scheelite-type BaMoO4 (I41/a), N on O's site, in the growth that favours it most / r2SCAN with HSE06 band edges / formation energy for EF in the middle of the band gap 2.51 eV